{"compound": "amorphous Si66Al14Ti12B8 oxide", "method": "r2SCAN+rVV10", "remark": "a learned potential made the glass", "density [g/cm³]": 2.480, "Young's modulus [GPa]": 69.767, "mean coordination of the cations": 4.014, "mean bond length [Å]": 1.655, "formation energy [eV/atom]": -2.971}
{"compound": "trigonal AuAsTeO6", "space_group": "#163", "method": "r²SCAN", "colour CIELAB (L*)": 45, "colour CIELAB (a*)": -3, "colour CIELAB (b*)": 6, "colour CIELAB (C*)": 7}